DFT results

With r²SCAN+U, we obtain for monoclinic Co$_5$Sr$_6$O$_{15}$ (space group C2) a vib. entropy (50 K) of 36 J/(mol K), a vib. entropy (100 K) of 133 J/(mol K), a vib. entropy (200 K) of 341 J/(mol K), a vib. entropy (298 K) of 520 J/(mol K), a vib. entropy (600 K) of 915 J/(mol K) and a vib. entropy (1000 K) of 1232 J/(mol K).
With r²SCAN+rVV10, we obtain for PrIn2Cl5 (space group Pnma) a vib. entropy (50 K) of 72.0 J/(mol K), a vib. entropy (100 K) of 160.8 J/(mol K), a vib. entropy (200 K) of 280.8 J/(mol K), a vib. entropy (298 K) of 356.8 J/(mol K), a vib. entropy (600 K) of 493.6 J/(mol K) and a vib. entropy (1000 K) of 595.2 J/(mol K).